Computed values

crystal & space group & method & remark & result \\
\hline
CrMoBr$_{6}$ & Fdd2, #43 & r2SCAN+rVV10 & - & conventional cell volume (Z = 8) 1878 Å³ \\
fcc platinum & - & GFN1-xTB (tight binding) & - & conventional cell volume 69.12 Å³; number of atoms in the cell 4 \\
YZn$_{5}$ & P6/mmm, #191 & r2SCAN & - & conventional cell volume 99.30 Å³; number of atoms in the cell 6; volume per atom 16.55 Å³ \\
BaMgO$_{2}$ & P4/nmm, #129 & HSE06 & - & conventional cell volume (8 atoms) 120.1 Å³; volume per atom 15.01 Å³ \\
diamond-cubic germanium & Fd-3m, #227 & r2SCANh & - & conventional cell volume (8 atoms) 181.0 Å³ \\
wurtzite zinc oxide & P6$_{3}$mc, #186 & HSE06 & - & conventional cell volume (4 atoms) 47.76 Å³ \\
Mn$_{2}$NiSSe$_{2}$ & P3m1, #156 & PBEsol & - & conventional cell volume (Z = 1) 95.74 Å³; volume per atom 15.96 Å³ \\
Rb4GeSe4 & P42/nmc & PBE & - & conventional cell volume 684.9 Å³; number of atoms in the cell 18; volume per atom 38.05 Å³ \\
Lu$_{2}$Ru & I4/mcm, #140 & r2SCAN & - & conventional cell volume (12 atoms) 268.3 Å³; volume per atom 22.36 Å³ \\
CsKPbO$_{3}$ & C2/c, #15 & r2SCAN & - & conventional cell volume (Z = 4) 497.3 Å³ \\
lonsdaleite (C) & P63/mmc & PET-OMat-S (machine-learned potential) & - & conventional cell volume (4 atoms) 22.94 Å³ \\
CoNi$_{3}$Cu$_{2}$Sn$_{6}$ & P-3m1, #164 & PBEsol & - & conventional cell volume 205.7 Å³; number of formula units Z 1 \\
HgInBr & F-43m, #216 & PBEsol & - & conventional cell volume (12 atoms) 394.8 Å³; volume per atom 32.90 Å³ \\
GaN & R-3m & r2SCAN & - & conventional cell volume (hexagonal axes) 143.3 Å³; number of formula units Z 6 \\
PbVO3 & P21/m & MACE-MPA-0 (machine-learned potential) & doubtful: it relaxed to a cell whose proportions differ from the given one's by over 8% & conventional cell volume (Z = 2) 165.9 Å³ \\
Na$_{2}$HgO$_{2}$ & I4/mmm, #139 & PBE & - & conventional cell volume (Z = 2) 161.8 Å³ \\
ZnGeF6 & P-31c & PBEsol & - & conventional cell volume 186.2 Å³; number of formula units Z 2 \\
Ga$_{5}$AlN$_{4}$P$_{2}$ & P3m1, #156 & BEEF-vdW & - & conventional cell volume 173.5 Å³; number of formula units Z 1 \\
GeSi$_{2}$ & I-4m2, #119 & PBEsol & - & conventional cell volume 250.1 Å³; number of formula units Z 4 \\
Cu$_{2}$BeGeS$_{4}$ & I-4, #82 & r2SCAN & - & conventional cell volume 274.1 Å³; number of atoms in the cell 16; volume per atom 17.13 Å³ \\
K3MgH5 & P4/mmm & r2SCAN & - & conventional cell volume (9 atoms) 154.1 Å³; volume per atom 17.12 Å³ \\
TiFeB$_{2}$ & P2$_{1}$/c, #14 & r2SCAN & - & conventional cell volume 150.7 Å³; number of atoms in the cell 16 \\
Hf$_{3}$TiBi$_{2}$As$_{2}$ & P-6m2, #187 & PET-MAD-S 1.6 (machine-learned potential) & - & conventional cell volume 347.4 Å³; number of formula units Z 2 \\
CdZnTe$_{2}$ & P3m1, #156 & r2SCAN & - & conventional cell volume (4 atoms) 127.6 Å³ \\
Sn$_{6}$GeC$_{5}$ & P3m1, #156 & r2SCAN & - & conventional cell volume 221.0 Å³; number of atoms in the cell 12 \\
zircon-type scandium phosphate & - & r2SCAN & - & conventional cell volume 251.8 Å³; number of formula units Z 4 \\
MgHg$_{2}$Te$_{3}$ & I-4m2, #119 & PBEsol & - & conventional cell volume (Z = 2) 410.3 Å³ \\
Hg$_{2}$STe & P3m1, #156 & r2SCAN & - & conventional cell volume 123.3 Å³; number of formula units Z 1 \\
W$_{3}$ZrS$_{7}$Te & P3m1, #156 & rev-vdW-DF2 & - & conventional cell volume 236.8 Å³; number of formula units Z 1 \\
Sc$_{2}$SiTe & R-3m, #166 & HSE06 & - & conventional cell volume (hexagonal axes) 275.8 Å³; number of atoms in the cell 12 \\
Nb3Rh & Pm-3n & MS-PBEl & - & conventional cell volume 135.4 Å³; number of formula units Z 2 \\
K2AgSbBr6 & Fm-3m & PBEsol & - & conventional cell volume (Z = 4) 1334 Å³; volume per atom 33.35 Å³ \\